Simulation summary

compound & space group & theory & hole effective mass along the a axis [mₑ] & m*$_{h}$,b [mₑ] & effective hole mass along the crystallographic c axis [mₑ] \\
\hline
Br$_{6}$Cs$_{2}$FeSr & C2/m & r²SCAN+U+rVV10 & 12 & 37 & 46 \\